Simulation summary

compound  symmetry  method  remark  energy of mixing from Sr2CaSnTe4 and Sr2CaSnSe4 in the P2/m structure [meV/atom]
SnCaSr2Te3Se  Pm  rSCAN  doubtful: it includes the strain energy of another functional's geometry  12.02